Q: What does PBEsol+DMFT give for TaVSi6C8 (Pm, No. 6) (+3% uniaxial strain along [100])?
A: The Sommerfeld parameter γ is 23.09 mJ/(mol K²).

Task: estimate the PBEsol+DMFT result for Ni8PdAu3 (P-6m2, No. 187).
Answer: Sommerfeld parameter γ 190.7 mJ/(mol K²)